DFT results

H6Mg2Ru in Fm-3m, cubic | r2SCAN shifted to the HSE06 gap | refractive index at long wavelengths 2.18 | electronic permittivity 4.75 | refractive index at 589 nm 2.23 | Abbe number 32 | onset of direct absorption at 1 per μm 5.42 eV | calculated onset above band gap 0.88 eV
Ca2In3Y in P4/mmm, tetragonal | r2SCAN meta-GGA | unscreened plasma energy of free electrons 4.58 eV | least unscreened plasma energy over polarisations 3.83 eV | lowest plasmon 11.74 eV | plasmonic quality −ε1/ε2 at 633 nm 0.12 | sunlight absorbed by an opaque piece 38 % | daylight through a 10 nm film 20 %
Ir3Nb gate electrode on amorphous ZrO2 | r2SCAN with HSE06 band edges (remark: a learned potential made the glass; doubtful) | hole barrier 3.401 eV
Ca2Sb2S5 in P21/c, interstitial Sb, in the growth that favours it most | r2SCAN+rVV10 with HSE06 band edges (remark: further charges may be stable) | formation energy with Fermi level in mid gap 1.93 eV
Ge3Y2 in P4/mbm, tetragonal | r2SCAN meta-GGA | resistivity times mean free path along worst axis 28.3 ×10⁻¹⁶ Ω m²
SrMg14VO16 in Pmmm | r2SCAN+U | highest phonon frequency 811 cm-1 | highest longitudinal phonon frequency at gamma 759 cm-1 | mean phonon frequency 364 cm-1 | Debye temperature of the mean phonon frequency 697 K | widest phonon gap 0 cm-1 | zero point energy 67.6 meV/atom
CrI2Cl in C2/m | r2SCAN+U+rVV10 | magnetic moment 0.75 μB per atom
fcc Ag(100)/cubic PbTiO3(100) contact | r2SCAN+rVV10 with HSE06 band edges (remark: this method failed a lab check: a barrier's change between two metals on one substrate) | electron barrier 0.253 eV | hole barrier 2.45 eV